Calculations on monoclinic Ag₂RhLa₂ (space group C2/m, no. 12) with r²SCAN yield a volume of the unit cell of 496.2 Å³ and a number of formula units Z of 4.
Calculations on orthorhombic Ag₂Cs₂SiC₃ (space group Pmm2, no. 25) with r²SCAN+D3(BJ) yield a cell volume V (Z = 1) of 260.9 Å³.
Calculations on TiW (space group Cmmm) with PW91 yield a unit cell volume (4 atoms) of 64.50 Å³.
With GFN1-xTB (tight binding), we obtain for monoclinic SnSi₆C (space group Pm, no. 6) a cell volume of 156.2 Å³, a number of formula units Z of 1 and a volume per atom of 19.52 Å³.
Calculations on trigonal CaTe₂O₇ (space group P3₁21, no. 152) with r²SCAN yield a conventional cell volume (60 atoms) of 792.6 Å³.
Calculations on hexagonal TaP (space group P6̄m2, no. 187) with GGA-PBE yield a volume of the conventional unit cell of 31.78 Å³, a number of atoms in the cell of 2 and a volume per atom of 15.89 Å³.
With PET-OMAD-S (machine-learned potential), we obtain for rhombohedral Al₅As₂Sb₃ (space group R3m, no. 160) a unit cell volume (hexagonal axes) of 796.8 Å³ and a number of formula units Z of 3.
With MACE-MPA-0 (machine-learned potential), we obtain for PtGe (space group F-43m) a unit cell volume (Z = 4) of 174.5 Å³.
With MACE-MPA-0+D3(BJ) (machine-learned potential), we obtain for hexagonal AlGaIn₂S₆ (space group P6̄m2, no. 187) a unit cell volume of 205.9 Å³ and a number of formula units Z of 1.
With r²SCAN, we obtain for CrWF6 (space group Fm-3m) a unit-cell volume (32 atoms) of 490.6 Å³ and a volume per atom of 15.33 Å³.
With GGA-PBEsol, we obtain for monoclinic Pd₂Pt₄V (space group C2/m, no. 12) a conventional cell volume (14 atoms) of 202.9 Å³.
Calculations on orthorhombic CuYS₂ (space group P2₁2₁2₁, no. 19) with PET-OMat-S (machine-learned potential) yield a unit cell volume (Z = 4) of 321.1 Å³ and a volume per atom of 20.07 Å³.
Calculations on trigonal InAl₂Sc₃N₆ (space group P31m, no. 157) with rev-vdW-DF2 yield a cell volume V of 158.4 Å³ and a number of formula units Z of 1.
With r²SCAN, we obtain for Y5Si2Sb2 (space group Cmce) a volume of the conventional unit cell of 940.3 Å³, a number of atoms in the cell of 36 and a volume per atom of 26.12 Å³.
With MS-B86bl, we obtain for orthorhombic PbBiPd₁₄As₄ (space group Cmmm, no. 65) a cell volume of 668.9 Å³, a number of formula units Z of 2 and a volume per atom of 16.72 Å³.
Calculations on A15 Mo3Ge (space group Pm-3n) with PET-OMat-S (machine-learned potential) yield a volume of the conventional unit cell of 121.7 Å³ and a number of atoms in the cell of 8.
With HSE, we obtain for tetragonal In₂ZnGeN₄ (space group I4̄2m, no. 121) a unit cell volume of 213.4 Å³ and a number of formula units Z of 2.
With HSE, we obtain for tetragonal CuNa₂AsS₄ (space group I4̄2m, no. 121) a conventional cell volume (Z = 2) of 370.3 Å³ and a volume per atom of 23.14 Å³.
Calculations on hexagonal Ir₆HfBaSi₄ (space group P6/mmm, no. 191) with GGA-PBEsol yield a unit cell volume of 194.9 Å³, a number of formula units Z of 1 and a volume per atom of 16.24 Å³.
Calculations on Sc3MnPb2 (space group P-3m1) with MACE-MPA-0 (machine-learned potential) yield a unit cell volume (Z = 1) of 134.5 Å³.
With r²SCAN, we obtain for hexagonal InAgSc (space group P6₃/mmc, no. 194) a unit cell volume (Z = 2) of 124.1 Å³.
With r²SCAN, we obtain for monoclinic Mn₄LiO₅ (space group C2/m, no. 12) a unit cell volume (20 atoms) of 200.6 Å³.
With GGA-PBEsol, we obtain for rhombohedral ordered Ge₁.₅Sn₁.₅C (space group R3m, no. 160) a cell volume V (hexagonal axes, 24 atoms) of 472.1 Å³.
Calculations on tetragonal ThCs₂I₂Br₄ (space group I4/mmm, no. 139) with HSE yield a unit cell volume of 823.3 Å³ and a number of formula units Z of 2.